Computed values

r²SCAN run on CoMn2Po [P4/nmm] finished: density = 7.61 g/cm3, cohesive energy per atom = 3.47 eV/atom, DOS at E_F = 0.39 per eV per atom